DFT results

At the r2SCAN level, the 193Ir Mössbauer spectrum of HfRuIrZn (space group F-43m) shows a chemical isomer shift of Ir relative to iridium metal of 0.22 mm/s and a Mössbauer quadrupole splitting of iridium of 0.00 mm/s.
According to OFR2, CuAl4Si (space group R-3m) has a calculated E_g of 0.00 eV.
At the r2SCAN+D4 level, LaV3O9 (space group P21/m) shows a calculated E_g (direct) of 2.94 eV.
According to PBEsol, HfTi2GeO8 (space group C2/m) has an E_form of -2.89 eV per atom.